CoFe2TcO6 (space group R3, rhombohedral); r²SCAN+U with independent particles and r²SCAN+U's gap, at long wavelengths; independent-particle birefringence Δn in the long-wavelength limit: 0.058; zero-frequency IPA refractive index n(0): 2.71
RaSr3Pd2O4F4 (space group P4mm, tetragonal); r2SCAN; N(EF) including spin-orbit coupling: 0.24 per eV per atom
Sc3Pt (space group Pnma); r2SCAN; ⟨q_Bader⟩(Pt): -3.30 e
MnGa2Se3S (space group P1, triclinic); r2SCAN; magnetic moment: 0.00 μ_B/atom
Ti4Cu3Zn2 (space group C2/m, monoclinic); r2SCAN; magnetic moment: 0.00 μ_B/atom
SmCoC2 (space group Cc, monoclinic); r2SCAN; EFG tensor eigenvalue Vzz for Co: -4.44 ×10²¹ V/m²; Co-site field-gradient asymmetry parameter: 0.68; size of the Co NMR quadrupolar coupling CQ: 45.1 MHz; highest Co NQR frequency: 9.18 MHz
Ba(IO3)2 (space group C2/c, monoclinic); r2SCAN; stiffness matrix element C46: -4.2 GPa
Nb5Ga4(11-20) (space group P63/mcm, hexagonal); LDA; vacuum work function: 4.40 eV
BaSr2MgSi2O8 (space group P-3m1, trigonal), point defect Eu_Sr; r²SCAN with HSE06 band edges (remark: Its formation energy is below zero at every Fermi level, so either the crystal takes up this defect in bulk, or a competing phase that would limit it isn't listed); number of unpaired spins in charge state +1: 6; number of unpaired spins in charge state 0: 7
Sr3BN3 (space group P4/mmm, tetragonal), point defect Va_N, crystallographic site 1c, frac. coords. [0.5, 0.5, 0]; DD-RSH-CAM (remark: further charges may be stable); charge-state transition level (+2/+1) referenced to the VBM: 1.14 eV; charge-state transition level (+2/+1) under the CBM: 0.66 eV; charge-state transition level (+1/0) under the CBM: 0.01 eV
Pb3SbBr3 (space group P21/m); r²SCAN+rVV10; ΔE_hull: 29 meV atom⁻¹; cohesive energy of the solid: 3.04 eV/atom; D_calc: 6.68 g/cm^3; formation energy with SOC: -0.593 eV/atom
RhO(OH) (space group Pmn21, orthorhombic); r2SCAN; average volume per atom: 8.2 Å3/atom
CaCdCu4O6 (space group Pmm2, orthorhombic), +3% (100) biaxial strain; r2SCAN; DOS within ~0.4 eV of EF: 0.293 states/eV per atom; strain energy: 7.252 meV atom⁻¹; mean in-plane stress σ∥ (positive = tensile): 3.183 GPa
MgCu2I4 (space group I-42m, tetragonal); GFN1-xTB (tight binding); θD from the mean sound velocity: 155.6 K
GeH on SiH; r²SCAN+rVV10; interlayer adhesion energy: 5.35 meV Å⁻²; separation between the two sheets: 1.964 angstrom; interfacial dipole: 0.025 eV
Hf0.57Si0.35Mg0.08O1.92 glass; r²SCAN+rVV10 (remark: a learned potential made the glass); electronic dielectric constant εel: 3.41; static dielectric constant ε0: 11.9
Na2CeSb2S6 (space group C2/m, monoclinic), point defect Sb_Ce, at the allowed chemical potentials that minimize its formation energy; r²SCAN+rVV10 with HSE06 band edges (remark: further charges may be stable); formation energy at the VBM for charge state +1: -0.11 eV
C14H18N4O2 (space group P-1); r²SCAN+rVV10; ⟨q_Bader⟩(C): 0.29 e; ⟨q_Bader⟩(H): 0.21 e; ⟨q_Bader⟩(O): -1.29 e; ⟨q_Bader⟩(N): -1.32 e
PdO2F (space group C2221), +3% biaxial strain in the (010) plane, other dimensions held; OFR2; DOS within ~0.2 eV of EF: 0.533 states/eV per atom
ZrMnGa (space group Imma, orthorhombic); r2SCAN; Fermi-level DOS projected onto Zr 4d orbitals (per eV per Zr atom): 0.75; Fermi-level DOS projected onto Mn 3d orbitals (per eV per Mn atom): 0.81; Fermi-level DOS projected onto Ga 4s orbitals (per eV per Ga atom): 0.032; Fermi-level DOS projected onto Ga 4p orbitals (per eV per Ga atom): 0.20
NaPr(SeO4)2 (space group P-1), interstitial O; r²SCAN with HSE06 band edges; zero-phonon line (ZPL) for electron capture at q = 0: 3.23 eV; structural relaxation energy after a defect of charge 0 captures an electron: 3.15 eV
Rb2U3O8(TeO3)2 (space group P-1, triclinic); r2SCAN; ΔE_hull: 0.0 meV atom⁻¹; cohesive energy of the solid: 5.53 eV/atom; D_calc: 5.96 g/cm^3; formation energy with SOC: -2.578 eV/atom
PaP2O6F2 (space group P-3m1, trigonal); r²SCAN+rVV10 shifted to the HSE06 gap; photon energy at which the direct absorption coefficient reaches 1 μm⁻¹: 3.92 eV; theoretical offset of the absorption onset above the band gap: 0.35 eV; photon energy at which the direct absorption coefficient reaches 10 μm⁻¹: 7.73 eV; direct-transition absorption coefficient α(589 nm): 0.00 per μm; maximum theoretical PV efficiency for a 0.5-micrometer-thick absorber (direct absorption only): 0.2 %
BaNbB4 (space group P6/mmm, hexagonal); r2SCAN (remark: without LO-TO splitting); top zone-centre optical mode: 742 cm-1